Task: estimate the r2SCAN result for Cs2Li2PuO6 (R-3m, rhombohedral).
Answer: hole mass (in the ab plane) 7.0 m_e and hole mass (along c) 6.7 m_e

Task: estimate the r2SCAN+rVV10 result for C15H14BrN3O4 (P2_1, monoclinic).
Answer: hole mass (along b) 37 m_e

Task: estimate the r2SCAN+rVV10 result for CrPSe4 (C2/m, monoclinic).
Answer: hole mass (along b) 0.64 m_e, hole mass (normal to the bc plane) 1.1 m_e and hole mass (along c) 22 m_e

Task: estimate the r2SCAN+U result for pyrophanite (MnTiO3) (R-3).
Answer: hole mass (in the ab plane) 9.2 m_e and hole mass (along c) 3.9 m_e

Task: estimate the r2SCAN result for AgPd(IO3)3 (P-1, triclinic).
Answer: hole mass (at 14° from [1−1−1]) 6.8 m_e, hole mass (at 20° from [1−11]) 12 m_e and hole mass (at 15° from [110]) 35 m_e

Task: estimate the r2SCAN+rVV10 result for C12H12O2S (P1).
Answer: hole mass (at 4° from [1−10]) 3.3 m_e and hole mass (at 5° from [110]) 35 m_e

Q: What does r2SCAN+rVV10 give for C14H13CuN5O2 (P-1, triclinic)?
A: The hole mass (at 3° from a) is 2.6 m_e and the hole mass (at 3° from the normal to the ab plane) is 15 m_e.

Task: estimate the r2SCAN+rVV10 result for C2H7BaO8P (P2_1/c, monoclinic).
Answer: hole mass (at 23° from [101]) 3.0 m_e and hole mass (at 17° from [10−1]) 7.8 m_e

Task: estimate the r2SCAN result for LiLa3GeS7 (P6_3, hexagonal).
Answer: hole mass (in the ab plane) 2.0 m_e and hole mass (along c) 0.38 m_e

Task: estimate the r2SCAN result for CsNaSnF6 (Pbcn, orthorhombic).
Answer: hole mass (along c) 38 m_e

Task: estimate the r2SCAN result for SmEr3S6 (P2_1/m, monoclinic).
Answer: hole mass (at 2° from [10−1]) 0.34 m_e, hole mass (along b) 1.6 m_e and hole mass (at 4° from [101]) 2.0 m_e

Q: What does r2SCAN give for SrHCl3 (P2_1/c, monoclinic)?
A: The hole mass (at 17° from a) is 3.6 m_e, the hole mass (along b) is 5.3 m_e and the hole mass (at 17° from the normal to the ab plane) is 6.1 m_e.

Q: What does r2SCAN give for FrGa(SO4)2 (P-3, trigonal)?
A: The hole mass (in the ab plane) is 6.2 m_e and the hole mass (along c) is 3.4 m_e.

Q: What does r2SCAN give for Pb2O3 (R-3c, rhombohedral)?
A: The hole mass (in the ab plane) is 2.1 m_e and the hole mass (along c) is 1.1 m_e.

Q: What does r2SCAN give for CaPbBi2O6 (R3)?
A: The hole mass (in the ab plane) is 9.3 m_e and the hole mass (along c) is 15 m_e.

Task: estimate the r2SCAN result for RbScHBP2O9 (P-1, triclinic).
Answer: hole mass (at 4° from a) 5.0 m_e, hole mass (at 5° from [01−1]) 7.0 m_e and hole mass (at 9° from [011]) 48 m_e